Formula & Symmetry & Case & Theory & Remark & Result \\
\hline
In4As3Sb & Amm2 & - & r2SCAN & metallic, and in good metals electrons carry most of the heat; the lattice part leaves out scattering by electrons, so may be too high & lowest Γ-point phonon frequency excluding acoustic modes (imaginary reported as negative) 36.55 cm-1; average κ_L at 300 K 13.50 W/m·K; Tr(κ_L)/3 at 300 K with zero isotopic mass variance 13.54 W/m·K \\
Ba3CaSe4 & P4/mmm & - & r2SCAN & - & lowest Γ-point phonon frequency excluding acoustic modes (imaginary reported as negative) 40.11 cm-1; mean high-frequency relative permittivity 4.847; orientationally averaged refractive index in the long-wavelength limit 2.202; signed birefringence (n_ε − n_ω) 0.002 \\
intermetallic Ti6CuGa2 & No. 189 & - & MACE-MPA-0 (machine-learned potential) & - & lowest Γ-point phonon frequency excluding acoustic modes (imaginary reported as negative) 99.55 cm-1 \\
AgIn2AsTe2 & I-4m2 & - & HSE06 & - & lowest Γ-point phonon frequency excluding acoustic modes (imaginary reported as negative) 32.63 cm-1 \\
L12 MnPt3 & Pm-3m & +0.8% biaxial strain in the (110) plane & r2SCAN & - & lowest Γ-point phonon frequency excluding acoustic modes (imaginary reported as negative) 115.0 cm-1 \\
HgZn2Te3 & P3m1 & +3.6% shear strain between [1-100] and [11-20] & r2SCAN & - & lowest Γ-point phonon frequency excluding acoustic modes (imaginary reported as negative) 23.89 cm-1 \\
MgCuO2 (magnesium copper oxide) & No. 123 & - & BLYP & - & lowest Γ-point phonon frequency excluding acoustic modes (imaginary reported as negative) -246.1 cm-1 \\
ErScO2 & R-3m & - & PET-OMat-S (machine-learned potential) & - & lowest Γ-point phonon frequency excluding acoustic modes (imaginary reported as negative) 144.8 cm-1 \\
Au6Si (gold silicide) & No. 123 & - & PET-OMat-S (machine-learned potential) & - & lowest Γ-point phonon frequency excluding acoustic modes (imaginary reported as negative) 42.81 cm-1 \\
YCuZn5 & P4/mmm & - & PET-OMat-S (machine-learned potential) & - & lowest Γ-point phonon frequency excluding acoustic modes (imaginary reported as negative) 27.29 cm-1 \\
Hf2TiN & P63/mmc & - & SevenNet-0 (machine-learned potential) & - & lowest Γ-point phonon frequency excluding acoustic modes (imaginary reported as negative) 24.41 cm-1 \\
Cs2PbCl2At2 & I4/mmm & at 1.5 GPa & HSE12s & - & lowest Γ-point phonon frequency excluding acoustic modes (imaginary reported as negative) 21.46 cm-1 \\
Na4LiI5 & R-3m & - & MACE-MPA-0 (machine-learned potential) & - & lowest Γ-point phonon frequency excluding acoustic modes (imaginary reported as negative) 25.22 cm-1 \\
B20 RuGe & No. 198 & uniaxial strain ε = -0.5% along [110] & SevenNet-0 (machine-learned potential) & - & lowest Γ-point phonon frequency excluding acoustic modes (imaginary reported as negative) 65.26 cm-1 \\
K3InBr4 & I4/mmm & +3.6% biaxial strain in the (001) plane, other dimensions held & PBEsol & - & lowest Γ-point phonon frequency excluding acoustic modes (imaginary reported as negative) -29.21 cm-1; mean high-frequency relative permittivity 3.309; orientationally averaged refractive index in the long-wavelength limit 1.819 \\
Ga7As6Sb & No. 119 & - & r2SCAN & - & lowest Γ-point phonon frequency excluding acoustic modes (imaginary reported as negative) 45.48 cm-1; average κ_L at 300 K 24.86 W/m·K; lattice contribution to the thermal conductivity normal to the c axis at 300 K 28.84 W/m·K; Tr(κ_L)/3 at 300 K with zero isotopic mass variance 25.40 W/m·K \\
KScS2 (potassium scandium sulfide) & No. 164 & - & PET-OMat-S+D3(BJ) (machine-learned potential) & - & lowest Γ-point phonon frequency excluding acoustic modes (imaginary reported as negative) 101.7 cm-1; average κ_L at 300 K 6.203 W/m·K; lattice contribution to the thermal conductivity normal to the c axis at 300 K 7.428 W/m·K; phonon thermal conductivity along the c-axis at 300 K 3.754 W/m·K; Tr(κ_L)/3 at 300 K with zero isotopic mass variance 6.256 W/m·K \\
weberite-type NbLa3O7 & No. 62 & +2.4% biaxial strain in (100), no Poisson relaxation & PBEsol & - & lowest Γ-point phonon frequency excluding acoustic modes (imaginary reported as negative) 54.08 cm-1; mean high-frequency relative permittivity 4.941; orientationally averaged refractive index in the long-wavelength limit 2.223 \\
KRb2InCl6 (potassium rubidium indium chloride) & No. 148 & in the unit cell of Cs2KInCl6 & PBEsol & - & lowest Γ-point phonon frequency excluding acoustic modes (imaginary reported as negative) 42.51 cm-1; mean high-frequency relative permittivity 2.620; orientationally averaged refractive index in the long-wavelength limit 1.619; signed birefringence (n_ε − n_ω) 0.017 \\
intermetallic ScMg6Y & No. 123 & - & PET-MAD-S 1.6 (machine-learned potential) & - & lowest Γ-point phonon frequency excluding acoustic modes (imaginary reported as negative) 93.11 cm-1 \\
double perovskite WCdBa2O6 & - & - & PBEsol & - & lowest Γ-point phonon frequency excluding acoustic modes (imaginary reported as negative) -106.0 cm-1; mean high-frequency relative permittivity 4.855; orientationally averaged refractive index in the long-wavelength limit 2.203; signed birefringence (n_ε − n_ω) 0.000 \\
AlB3P2As2 & No. 156 & - & HSE06 & - & lowest Γ-point phonon frequency excluding acoustic modes (imaginary reported as negative) 72.29 cm-1 \\
intermetallic VNi & No. 11 & uniaxial strain ε = -0.8% along [010] & PBEsol & - & lowest Γ-point phonon frequency excluding acoustic modes (imaginary reported as negative) 132.4 cm-1 \\
intermetallic YNiIn & No. 194 & - & PET-OMat-S (machine-learned potential) & - & lowest Γ-point phonon frequency excluding acoustic modes (imaginary reported as negative) 60.79 cm-1 \\